WC run on Cd1 Ti2 in Fmmm finished: cell volume V (12 atoms) = 212.9 Å³
MACE-MPA-0 (machine-learned potential) run on C4 Ge3 Si6 Sn1 in R3m finished: cell volume V (hexagonal axes, 42 atoms) = 619.4 Å³
r2SCAN run on NiCu3 in Pm-3m finished: cell volume V (Z = 1) = 44.52 Å³
r2SCAN run on α-YSF in P4/nmm finished: cell volume V = 97.24 Å³, number of formula units Z = 2